DFT results

BaRhSbO₆ (P312, #149) / GGA-PBEsol / unit cell volume 137.4 Å³ / number of formula units Z 1 / volume per atom 15.26 Å³
Rb₂NaHgF₆ (Fm3̄m, #225) / optPBE-vdW / conventional cell volume 711.2 Å³ / number of formula units Z 4 / volume per atom 17.78 Å³
CsInS₂ (C2/c, #15) / r2SCAN+rVV10 / unit cell volume (Z = 4) 534.7 Å³
Sc5Ga2Bi (I4/mcm) / r²SCAN / unit cell volume (Z = 4) 703.7 Å³
KCdPuTe₃ (Cmcm, #63) / r2SCAN+rVV10 / unit cell volume 832.3 Å³ / number of formula units Z 4
WTe₂ (P2₁/m, #11) / r2SCAN+D4 / unit cell volume 164.5 Å³ / number of atoms in the cell 6
Zn2SeTe (R3m) / GGA-PBEsol / unit cell volume (hexagonal axes) 602.3 Å³ / number of atoms in the cell 24
KSc₂B₂O₂ (R3̄m, #166) / r2SCAN+rVV10 / unit cell volume (hexagonal axes) 251.6 Å³ / number of atoms in the cell 21
Mg4HfN4 (P-43m) / PET-MAD-S 1.6 (machine-learned potential) / unit cell volume (Z = 1) 116.5 Å³ / volume per atom 12.95 Å³
HfTiSi₄ (F222, #22) / MACE-MPA-0 (machine-learned potential) / conventional cell volume 363.7 Å³ / number of formula units Z 4
Na2TaNbO6 (R3) / r²SCAN / unit cell volume (hexagonal axes, 30 atoms) 356.7 Å³
Sc₃NbO (Pm3̄m, #221) / SevenNet-0 (machine-learned potential) / unit cell volume (5 atoms) 89.19 Å³ / volume per atom 17.84 Å³
Ag (Fm3̄m, #225) / vdW-DF / conventional cell volume 77.55 Å³ / number of atoms in the cell 4
Li₂Mn₃VO₈ (C2/m, #12) / GGA-PBE / cell volume V (Z = 2) 282.3 Å³
B3 AlSb / rev-vdW-DF2 / cell volume (8 atoms) 237.8 Å³
WIr₂ (Cmcm, #63) / r²SCAN / volume of the conventional unit cell 175.3 Å³ / number of formula units Z 4
IrZn13 (C2/m) / r²SCAN / volume of the conventional unit cell 401.0 Å³ / number of formula units Z 2
ScSnGe₂ (Cmcm, #63) / PET-MAD-S 1.6 (machine-learned potential) / cell volume (16 atoms) 331.7 Å³ / volume per atom 20.73 Å³
Sc₃GaC (Pm3̄m, #221) / r²SCAN / unit cell volume (5 atoms) 89.61 Å³
SrRh₅P₂ (Immm, #71) / r²SCAN / unit cell volume (Z = 2) 252.5 Å³ / volume per atom 15.78 Å³
Hf₆Ta₂Si₂GeC (C2, #5) / MS-PBEl / unit-cell volume 405.9 Å³ / number of atoms in the cell 24
Li3Ba2EuBi3 (P63/mcm) / r2SCAN+rVV10 / unit cell volume 562.9 Å³ / number of atoms in the cell 18 / volume per atom 31.27 Å³
Tl3Be2Br11 (P321) / r2SCAN+rVV10 / cell volume 461.4 Å³ / number of formula units Z 1 / volume per atom 28.84 Å³
WC-type TaN / rev-vdW-DF2 / unit cell volume 21.46 Å³ / number of atoms in the cell 2
β-RuP4 (P-1) / r²SCAN / unit-cell volume (15 atoms) 234.2 Å³
TaNiGe (Imm2) / GGA-PBEsol / unit cell volume (Z = 4) 167.4 Å³
Ga₂BAs₂Sb (P3m1, #156) / GGA-PBEsol / unit cell volume 256.0 Å³ / number of atoms in the cell 12
CsMn₂P₂ (I4/mmm, #139) / GGA-PBE / unit cell volume (10 atoms) 215.9 Å³ / volume per atom 21.59 Å³
La₂Au₆Al (P3̄m1, #164) / HSE / unit cell volume (9 atoms) 195.9 Å³
BaMnCrF₇ (Imma, #74) / GGA-PBE / conventional cell volume 696.0 Å³ / number of atoms in the cell 40 / volume per atom 17.40 Å³
BaFe₂N₂ (Ibam, #72) / r²SCAN / conventional cell volume 357.0 Å³ / number of atoms in the cell 20
Ca₆Ni₂Au (Immm, #71) / r²SCAN / unit cell volume 985.7 Å³ / number of formula units Z 4